compound & symmetry & system & functional & remark & result \\
\hline
CaYMnC₂ & Pnma, #62 & double counting: fixed, bands: pbesol, kelvin: 600 & PBEsol+DMFT at 600 K with a fixed double counting & - & magnetic-ion PDOS normalized to the total DOS at the poorer DMFT gap edge (0 when the gap is absent or determined by a wide band) 0.00 %; electronic heat capacity coefficient by DMFT 18.5 mJ/(mol K²) \\
TaMoSi₄C₆ & P3m1, #156 & - & PBEsol+DMFT & - & γ 10.31 mJ/(mol K²) \\
LaCo2Ga & P63/mmc & on the lattice of LaPd2Ga & PBEsol+DMFT & - & γ 24.776 mJ/(mol K²) \\
Y₄NiRh₃ & Pmmm, #47 & - & DFT-r2SCAN & - & E above hull 18 meV atom⁻¹; cohesive energy (E_coh) 5.41 eV per atom; N(EF) 0.54 per eV per atom; band value of the electronic specific heat coefficient 10.24 mJ/(mol K²); D_calc 7.60 g/cm³ \\
Rh₆CuNiAl₄ & I4/mmm, #139 & under biaxial strain of -0.75% in the (100) plane & PBEsol+DMFT & - & γ 30.01 mJ/(mol K²) \\
Ti₃Ni₁₂Al & P4/mmm, #123 & - & DFT-r2SCAN & - & E above hull 1 meV atom⁻¹; cohesive energy (E_coh) 5.05 eV per atom; N(EF) 0.36 per eV per atom; band value of the electronic specific heat coefficient 13.4 mJ/(mol K²); D_calc 8.06 g/cm³ \\
NiInSn₃ & C2/m, #12 & - & DFT-r2SCAN & - & E above hull 138 meV atom⁻¹; cohesive energy (E_coh) 3.35 eV per atom; N(EF) 0.32 per eV per atom; band value of the electronic specific heat coefficient 3.75 mJ/(mol K²); D_calc 7.70 g/cm³; formation energy E_f calculated with spin–orbit coupling (SOC) 0.022 eV per atom \\
Y5AuSn3 & P63/mcm & - & DFT-r2SCAN & - & E above hull 15 meV atom⁻¹; cohesive energy (E_coh) 4.64 eV per atom; N(EF) 0.66 per eV per atom; band value of the electronic specific heat coefficient 14.04 mJ/(mol K²); D_calc 6.81 g/cm³; formation energy E_f calculated with spin–orbit coupling (SOC) -0.892 eV per atom \\
ScZrMnNi₃ & R3m, #160 & - & DFT-r2SCAN & - & E above hull 17 meV atom⁻¹; cohesive energy (E_coh) 4.88 eV per atom; N(EF) 0.77 per eV per atom; band value of the electronic specific heat coefficient 10.80 mJ/(mol K²); D_calc 7.13 g/cm³ \\
Sr₃InO & Pm3̄m, #221 & - & r2SCAN+rVV10 & - & E above hull 0.0 meV atom⁻¹; cohesive energy (E_coh) 3.76 eV per atom; N(EF) 0.37 per eV per atom; band value of the electronic specific heat coefficient 4.40 mJ/(mol K²); D_calc 4.71 g/cm³ \\
Mn₂VS₆ & C2/m, #12 & - & r2SCAN+rVV10 & - & E above hull 35 meV atom⁻¹; cohesive energy (E_coh) 4.22 eV per atom; N(EF) 0.43 per eV per atom; band value of the electronic specific heat coefficient 9.18 mJ/(mol K²); D_calc 3.59 g/cm³ \\
melt-quenched amorphous Si₀.₅₁Sr₀.₃Al₀.₁₉O₁.₁₉N₀.₂₈ & - & - & r2SCAN+rVV10 & a learned potential made the glass & vibrational entropy at room temperature 2.02 k_B per atom; E_ZPE 89.2 meV atom⁻¹ \\